Calculated properties

When a (100)-oriented orthorhombic NiNbGe surface [Pnma] (9.4 Å thick) is calculated with r2SCAN+rVV10, the work function is 4.86 eV. We ran DFT-r2SCAN on Cs6LiGa4NbS12 [C2] and found that its bulk modulus is 16 GPa. When rhombohedral MgBi2Se4 [R-3m] is calculated with r2SCAN+rVV10, the bulk over shear modulus is 1.70, the longitudinal sound speed is 3.15 km/s, the transverse sound speed is 1.81 km/s, the mean sound speed is 2.01 km/s, the Debye temperature is 200 K and the minimum lattice thermal conductivity is 0.42 W/(m K). We ran r2SCAN + spin-orbit coupling on free holes in orthorhombic BVO and found that its Seebeck coefficient at 300 K (doping 1e+18 per cm³) is 616 μV/K, its Seebeck coefficient at 300 K (doping 1e+19 per cm³) is 418 μV/K, its Seebeck coefficient at 300 K (doping 1e+20 per cm³) is 233 μV/K and its Seebeck coefficient at 300 K (doping 1e+21 per cm³) is 95 μV/K. When orthorhombic VTi5C3 [Cmmm] is calculated with DFT-r2SCAN, the mean Bader charge (Ti) is 1.26 e, the mean Bader charge (V) is 0.75 e and the mean Bader charge (C) is -2.35 e. We ran DFT-r2SCAN on tetragonal Zr8RhNi3 [P422] and found that its density of states within about 0.4 eV of the Fermi level is 1.086 states/eV per atom, its highest zone-centre vibration of the computed cell is 217.0 cm⁻¹ and its energy of mixing from RhZr2 and NiZr2 in the I4/mcm structure is -5.232 meV/atom. When RbTlPdBr4 [Pmmm] is calculated with r2SCAN+rVV10, the field gradient Vzz (Br) is 35.0 ×10²¹ V/m², the field gradient's asymmetry (Br) is 0.12, the quadrupole coupling size (Br) is 261 MHz and the highest NQR line (Br) is 131 MHz. When orthorhombic Ru2CoBa3O9 [Cmcm] (absolute temperature 600 K) is calculated with r2SCAN+U, the lattice thermal conductivity (a) is 1.8 W/(m K), the lattice thermal conductivity (b) is 1.9 W/(m K) and the lattice thermal conductivity (c) is 1.9 W/(m K). When tetragonal AlNi12V3 [P4/mmm] is calculated with DFT-r2SCAN, the field gradient Vzz (Al) is 0.08 ×10²¹ V/m², the field gradient's asymmetry (Al) is 0.00, the quadrupole coupling size (Al) is 0.279 MHz and the highest NQR line (Al) is 0.084 MHz. When γ-germanium selenide is calculated with r2SCAN+rVV10, the bulk over shear modulus is 1.50, the longitudinal sound speed is 3.45 km/s, the transverse sound speed is 2.05 km/s, the mean sound speed is 2.27 km/s, the Debye temperature is 235 K and the minimum lattice thermal conductivity is 0.51 W/(m K). When monoclinic TaZr2C2 [C2/c] is calculated with MACE-MPA-0 (machine-learned potential), the volume is 14.7 Å³/atom. We ran DFT-HSE06 on H_i in orthorhombic Ba2YC2O6F3 [Pbcn] and found that its transition level above valence band (+1/-1) is 3.87 eV and its transition level below conduction band (+1/-1) is 3.49 eV. We ran DFT-r2SCAN on F on O's site next to Ti on Ga's site in β-Ga2O3 [C2/m] and found that its transition level above valence band (+2/+1) is 2.36 eV. When hexagonal Sn2IrLa6 [P-62m] is calculated with DFT-r2SCAN, the states at the Fermi level is 1.03 per eV per atom. We ran DFT-r2SCAN on orthorhombic ReCe2N3 [Immm] and found that its net moment is 0.00 μB/atom. We ran DFT-r2SCAN on orthorhombic Ag4Ca3Si3 [Cmcm] and found that its energy of formation is -0.37 eV/atom. We ran r2SCAN+U on monoclinic Fe2K6O5 [Cm] and found that its shear modulus is 10.7 GPa, its Young's modulus is 29.1 GPa, its Poisson ratio is 0.36, its density is 2.72 g/cm³, its hydrostatic bulk modulus is 34.6 GPa and its universal anisotropy index is 2.4. When tetragonal Zn3Ni [I4/mmm] is calculated with vdW-DF3-opt2, the volume is 12.6 Å³/atom. We ran DFT-r2SCAN on orthorhombic Al2Fe3Cr [Cmmm] and found that its states at the Fermi level per eV per atom of its element (Cr 3d) is 0.54, its states at the Fermi level per eV per atom of its element (Fe 3d) is 0.87 and its states at the Fermi level per eV per atom of its element (Al 3p) is 0.16. We ran r2SCAN+rVV10 on monoclinic LiCl3 [P21/m] and found that its mean Bader charge (Li) is 0.91 e and its mean Bader charge (Cl) is -0.30 e. When Sn_As in monoclinic As2TeSe2 [C2/m] (4i Wyckoff site with reduced coordinates (0.12, 0, 0.43)) is calculated with r2SCAN+rVV10 with HSE06 band edges (remark: The perfect crystal gains by a distortion that a defect or a carrier set off in another calculation, so it is probably unstable at 0 K, and these numbers are for the undistorted form), the unpaired electrons (charge 0) is 1 and the unpaired electrons (charge -1) is 0.00. We ran WC on cubic PdRuZr2 [Fm-3m] and found that its energy of formation is -0.60 eV/atom. We ran DFT-HSE06 on tetragonal V4Cs2O9 [I-42d] and found that its calculated least direct gap is 3.79 eV. We ran r2SCAN+rVV10 on the (100) surface of tetragonal potassium tetrabromopalladate(II) (K2PdBr4) [P4/mmm] (half a layer of K termination above 2 Br, from the bulk band edges) and found that its surface electron affinity is 3.44 eV.